Simulation summary

DFT (r2SCAN) predicts that CeCs2O12W3 (space group #166) has a principal EFG component Vzz at the Cs site of -0.71 ×10²¹ V/m², a cesium electric field gradient (EFG) asymmetry parameter of 0.00, a size of the Cs NMR quadrupolar coupling CQ of 0.059 MHz, a max. NQR freq. (Cs) of 0.013 MHz, a principal EFG component Vzz at the Ce site of -2.28 ×10²¹ V/m² and a cerium electric field gradient (EFG) asymmetry parameter of 0.00.

DFT (r2SCAN) predicts that Al3IrNi2Sc3 (space group #189) has a principal EFG component Vzz at the Sc site of 0.81 ×10²¹ V/m², a scandium electric field gradient (EFG) asymmetry parameter of 0.85, a size of the Sc NMR quadrupolar coupling CQ of 4.31 MHz, a max. NQR freq. (Sc) of 0.852 MHz, a principal EFG component Vzz at the Ni site of 2.80 ×10²¹ V/m² and a nickel electric field gradient (EFG) asymmetry parameter of 0.00.